Computed values

At the DFT (r2SCAN) level, cubic VBaO3 shows a density of 6.44 g/cm³, an energy above competing phases of 78 meV/atom, a cohesive energy of 6.00 eV/atom and a states at Fermi level of 0.30 per eV per atom.
At the r2SCAN+U level, IrCrLaO6 in P312, trigonal shows a density of 6.73 g/cm³.
At the DFT (r2SCAN) level, K2TaO4H in Cm, monoclinic shows a density of 5.06 g/cm³, an energy above competing phases of 9 meV/atom and a cohesive energy of 5.26 eV/atom.
At the DFT (r2SCAN) level, Mo2ZrCdS6 in P6_3/mcm, hexagonal shows a density of 5.08 g/cm³, an energy above competing phases of 47 meV/atom and a cohesive energy of 4.67 eV/atom.
According to r2SCAN+D4, ZrTe5 in Cmcm has a density of 5.87 g/cm³, an energy above competing phases of -25 meV/atom and a states at Fermi level of 0.02 per eV per atom. Experiment gives it a density of 6.102 g/cm³ (X-ray lattice constants).
At the DFT (r2SCAN) level, Ni2FeTi in P4/mmm, tetragonal shows a density of 7.80 g/cm³, an energy above competing phases of 68 meV/atom, a cohesive energy of 4.96 eV/atom and a states at Fermi level of 0.38 per eV per atom.
According to r2SCAN+rVV10, PbCdBa2 in Fm-3m, cubic has a density of 6.55 g/cm³, an energy above competing phases of 7 meV/atom, a cohesive energy of 2.83 eV/atom and a states at Fermi level of 0.11 per eV per atom.
According to r2SCAN+rVV10, BaSn2IF5 in Pmma has a density of 5.53 g/cm³, an energy above competing phases of -20 meV/atom and a cohesive energy of 4.45 eV/atom.
According to DFT (r2SCAN), CuMoO4 in P42/m has a density of 2.71 g/cm³, an energy above competing phases of 70 meV/atom and a cohesive energy of 5.06 eV/atom.
At the DFT (r2SCAN) level, LaLi3 in Cmcm, orthorhombic shows a density of 2.61 g/cm³ and a cohesive energy of 2.05 eV/atom.
At the DFT (PBE) level, TaNiTe in P2_1/m, monoclinic shows a density of 9.57 g/cm³, an energy above competing phases of 109 meV/atom, a cohesive energy of 5.36 eV/atom and a states at Fermi level of 0.63 per eV per atom.
At the DFT (r2SCAN) level, La2NSeF in P3m1, trigonal shows a density of 6.00 g/cm³, an energy above competing phases of 17 meV/atom and a cohesive energy of 5.92 eV/atom.
At the DFT (r2SCAN) level, Nb9Se in P2_1/m, monoclinic shows a density of 8.45 g/cm³, an energy above competing phases of 24 meV/atom, a cohesive energy of 6.20 eV/atom and a states at Fermi level of 0.89 per eV per atom.
According to DFT (r2SCAN), ZnAc2O4 in Cmce, orthorhombic has a density of 9.24 g/cm³ and a cohesive energy of 5.86 eV/atom.
At the r2SCAN+U level, Ni3Cu2O8 in C2/m, monoclinic shows a density of 5.31 g/cm³ and a states at Fermi level of 0.186 per eV per atom.
According to r2SCAN+U, UThF9 in P422, tetragonal has a density of 7.70 g/cm³ and an energy above competing phases of 61 meV/atom.
According to DFT (r2SCAN), ZnPd2Ca2 in Immm, orthorhombic has a density of 5.61 g/cm³, a cohesive energy of 3.47 eV/atom and a states at Fermi level of 0.40 per eV per atom.
At the DFT (r2SCAN) level, MnCs3O3 in P-1, triclinic shows a density of 5.05 g/cm³, an energy above competing phases of -20 meV/atom and a cohesive energy of 3.62 eV/atom.
According to r2SCAN+rVV10, NpTeSe in Immm, orthorhombic has a density of 8.66 g/cm³, an energy above competing phases of -26 meV/atom, a cohesive energy of 4.86 eV/atom and a states at Fermi level of 0.39 per eV per atom.
According to DFT (PBE), PdLaGe in P6_3/mmc, hexagonal has a density of 7.54 g/cm³, an energy above competing phases of 38 meV/atom, a cohesive energy of 4.81 eV/atom and a states at Fermi level of 1.19 per eV per atom.
According to r2SCAN+rVV10, Bi2SnYb2Li5 in I4mm, tetragonal has a density of 6.88 g/cm³, a cohesive energy of 2.81 eV/atom and a states at Fermi level of 0.861 per eV per atom.
According to DFT (r2SCAN), HT-CuCN has a density of 3.05 g/cm³, an energy above competing phases of 361 meV/atom and a cohesive energy of 5.08 eV/atom. In experiments on CuCN (monoclinic), the density is 2.9 g/cm³.
At the DFT (r2SCAN) level, AuNaF4 in P4/mbm, tetragonal shows a density of 5.87 g/cm³ and a cohesive energy of 3.23 eV/atom. When AuNaF4 (KBrF4 type, I4/mcm) is measured, the density is 5.88 g/cm³ (powder, X-ray density).
According to DFT (r2SCAN), RhU2Si3 in P6/mmm, hexagonal has a density of 9.59 g/cm³ and a cohesive energy of 5.73 eV/atom.
According to DFT (r2SCAN), SnOsW in F-43m, cubic has a density of 14.27 g/cm³, an energy above competing phases of 189 meV/atom and a cohesive energy of 6.28 eV/atom.
According to vdW-DF3-opt2, KF5 in Fmm2, orthorhombic has a density of 2.54 g/cm³.
According to r2SCAN+rVV10, HgCs3Cl5 in P222_1, orthorhombic has a density of 4.38 g/cm³, an energy above competing phases of 61 meV/atom and a cohesive energy of 2.89 eV/atom.
At the vdW-DF-cx level, h-BN in P63/mmc shows a density of 2.34 g/cm³ and an energy above competing phases of 42 meV/atom. Experiment gives it a density of 2.25 g/cm³ (layered, graphite-like).
According to DFT (r2SCAN), SmLa3O6 in P3m1, trigonal has a density of 6.89 g/cm³ and an energy above competing phases of 11 meV/atom.
At the DFT (r2SCAN) level, SnSrN2 in P6_3/mmc, hexagonal shows a density of 6.80 g/cm³, an energy above competing phases of 85 meV/atom and a cohesive energy of 4.06 eV/atom.
According to DFT (r2SCAN), Li2ZnO2 in F-43m has a density of 3.72 g/cm³, an energy above competing phases of 44 meV/atom and a cohesive energy of 3.88 eV/atom.
At the DFT (r2SCAN) level, Li2TiF6 in Fddd shows a density of 2.87 g/cm³ and a cohesive energy of 4.94 eV/atom.